First-principles data

- AlNi [C2/m]: SevenNet-0 (machine-learned potential) unit cell volume (12 atoms) 150.3 Å³
- Rh4La3Si4 [Immm]: PET-OMAD-S (machine-learned potential) unit-cell volume (Z = 2) 416.6 Å³
- ZnCdHg2S3Se [Pm]: r²SCAN volume of the conventional unit cell 199.6 Å³, number of formula units Z 1
- Fe3Mg2O8 [C2/m]: r2SCAN+U unit cell volume 272.0 Å³, number of formula units Z 2
- 3R-MoS2 [R3m]: rVV10 cell volume V (hexagonal axes, Z = 3) 166.1 Å³
- Ga2Cu6Ca3 [Im-3m]: r²SCAN conventional cell volume 769.1 Å³, number of atoms in the cell 44
- Zn4CaS5 [I-4m2]: PET-OMAD-S (machine-learned potential) conventional cell volume 421.1 Å³, number of atoms in the cell 20, volume per atom 21.05 Å³
- Pd4PtFe5 [Cmmm]: MACE-MPA-0 (machine-learned potential) cell volume V 280.8 Å³, number of formula units Z 2
- NaLiTaNbO6 [R3]: PET-OMAD-S (machine-learned potential) conventional cell volume (hexagonal axes) 341.1 Å³, number of formula units Z 3
- CdGa3 [P4/mmm]: PBEsol volume of the unit cell 75.26 Å³, number of formula units Z 1
- ReTl2Cl2Br4 [C2/m]: HSE06 (remark: not the ground state) unit cell volume (Z = 2) 565.3 Å³, volume per atom 31.41 Å³
- SnCaF4 [P4/mmm]: r²SCAN volume of the unit cell (6 atoms) 89.34 Å³, volume per atom 14.89 Å³
- Sn2CdS3 [Cmcm]: rev-vdW-DF2 unit cell volume (Z = 4) 558.4 Å³
- CuAu2Pt3 [P-3m1]: OFR2 unit-cell volume (6 atoms) 91.27 Å³, volume per atom 15.21 Å³
- orthorhombic BeSiN2 [Pna21]: PBE conventional cell volume (16 atoms) 135.8 Å³
- Mo2Sc2BC2 [P1]: PBEsol unit cell volume (Z = 2) 182.5 Å³, volume per atom 13.04 Å³